Calculated properties

## BaS·8H2O (space group Amm2)
r2SCAN+rVV10 results
total magnetic moment: 0.00 μB per formula unit

## GaNiPt (space group C2/m)
r2SCAN meta-GGA results
magnetic moment: 0.00 μB per formula unit